Calculated properties

orthorhombic CuMg2F6 (Cmce) was studied in r2SCAN+U, where its average Bader volume of Cu equals 9.4 Å3, its average Bader volume of Mg equals 4.8 Å3 and its average Bader volume of F equals 12.8 Å3. tetragonal LaYO2H2 (P-4m2) (1/1 superlattice) was studied in SG4, where its mean clamped-ion dielectric constant equals 5.018, its long-wavelength refractive index n∞ averaged over polarisation directions equals 2.240 and its birefringence Δn (ne − no) equals 0.000.